First-principles data

Si$_{3}$Ge(110) [diamond structure (100)]/In$_{2}$S$_{3}$(001) heterostructure by r2SCAN+rVV10 with HSE06 band edges → barrier height for holes going from Si$_{3}$Ge to In$_{2}$S$_{3}$ 1.50 eV, barrier height for electrons going from In$_{2}$S$_{3}$ to Si$_{3}$Ge 0.394 eV
ZnGa$_{2}$O$_{4}$(111)/MgMoN$_{2}$(0001) heterostructure by r2SCAN+rVV10 with HSE06 band edges → barrier height for holes going from ZnGa$_{2}$O$_{4}$ to MgMoN$_{2}$ -4.23 eV, barrier height for electrons going from MgMoN$_{2}$ to ZnGa$_{2}$O$_{4}$ -1.09 eV
RbCl(100)/SrZnO$_{2}$(101) heterostructure by r2SCAN+rVV10 with HSE06 band edges → barrier height for holes going from RbCl to SrZnO$_{2}$ -1.81 eV, barrier height for electrons going from SrZnO$_{2}$ to RbCl 0.628 eV
F-43m BAs(111)A on I41/amd HfSiO4(100), fit 2 by r2SCAN+rVV10 with HSE06 band edges → barrier height for holes going from BAs to HfSiO$_{4}$ 4.80 eV, barrier height for electrons going from HfSiO$_{4}$ to BAs -0.738 eV
InP(110)/BaSrTi$_{2}$O$_{6}$(110) [perovskite (100)] heterostructure by r2SCAN+rVV10 with HSE06 band edges → barrier height for holes going from InP to BaSrTi$_{2}$O$_{6}$ 1.94 eV, barrier height for electrons going from BaSrTi$_{2}$O$_{6}$ to InP 0.02 eV
Ca$_{2}$GeO$_{4}$(100)/Bi$_{2}$O$_{2}$Se(112) heterostructure by r2SCAN+rVV10 with HSE06 band edges → barrier height for holes going from Ca$_{2}$GeO$_{4}$ to Bi$_{2}$O$_{2}$Se -2.02 eV, barrier height for electrons going from Bi$_{2}$O$_{2}$Se to Ca$_{2}$GeO$_{4}$ 2.49 eV
SrTiO$_{3}$(110)/ZrOS(110) heterostructure by r2SCAN+rVV10 with HSE06 band edges → barrier height for holes going from SrTiO$_{3}$ to ZrOS -1.69 eV, barrier height for electrons going from ZrOS to SrTiO$_{3}$ -1.84 eV
GaAs(111)B/RuGa$_{2}$(001) heterostructure by r2SCAN+rVV10 with HSE06 band edges → barrier height for holes going from GaAs to RuGa$_{2}$ -0.79 eV, barrier height for electrons going from RuGa$_{2}$ to GaAs -0.07 eV
Fd-3m C(111) on Fm-3m GeTe(100) by r2SCAN+rVV10 with HSE06 band edges → barrier height for holes going from C to GeTe -1.00 eV, barrier height for electrons going from GeTe to C 4.03 eV
PrNbO$_{4}$(010)/cubic C(111) heterostructure by r2SCAN+rVV10 with HSE06 band edges (remark: 4f levels left out) → barrier height for holes going from PrNbO$_{4}$ to C -2.65 eV, barrier height for electrons going from C to PrNbO$_{4}$ -2.72 eV
cubic ZrO$_{2}$(110)/Zn$_{2}$SnO$_{4}$(010) [spinel (110)] heterostructure, coincidence cell 3 by r2SCAN+rVV10 with HSE06 band edges → barrier height for holes going from ZrO$_{2}$ to Zn$_{2}$SnO$_{4}$ -0.809 eV, barrier height for electrons going from Zn$_{2}$SnO$_{4}$ to ZrO$_{2}$ 1.37 eV
CuAlS$_{2}$(110)/Ta$_{3}$N$_{5}$(001) heterostructure by r2SCAN+rVV10 with HSE06 band edges → barrier height for holes going from CuAlS$_{2}$ to Ta$_{3}$N$_{5}$ 0.847 eV, barrier height for electrons going from Ta$_{3}$N$_{5}$ to CuAlS$_{2}$ 1.75 eV